crystal & symmetry & case & theory & density of states within about 0.2 eV of the Fermi level [states/eV per atom] & mean Fermi velocity [10⁵ m/s] & Drude plasma energy (mean over directions) [eV] & Drude plasma energy (in the basal plane) [eV] & Drude plasma energy (along c) [eV] & resistivity times mean free path, ρλ (mean over directions) [10⁻¹⁶ Ω m²] \\
\hline
rock-salt NbC & Fm-3m & +1.6% biaxial strain in the (111) plane, other dimensions held & DFT (PBEsol) & 0.372 & 7.949 & 7.388 & 7.349 & 7.468 & 7.252 \\